[r²SCAN] orthorhombic Al3CoNi2 (Cmmm, orthorhombic), constrained to the Ru2CoAl3 lattice: density of states within about 0.2 eV of the Fermi energy = 0.349 states/eV per atom, DOS spin polarization near EF = -15.16 %, maximum spin magnetic moment on a single atom = 1.220 Bohr magnetons
[optB86b-vdW] monoclinic Ge2STe3 (Cm, monoclinic), constrained to the Si2STe3 lattice: density of states within about 0.2 eV of the Fermi energy = 0.262 states/eV per atom
[HISS+SOC] tetragonal As2La2Ni2SiSn (P4mm, tetragonal), biaxially strained by -1% in the (001) plane: density of states within about 0.2 eV of the Fermi energy = 0.388 states/eV per atom
[LDA] cubic AuHfPtZn (F-43m, cubic): density of states within about 0.2 eV of the Fermi energy = 0.470 states/eV per atom, average vF = 6.859 10⁵ m/s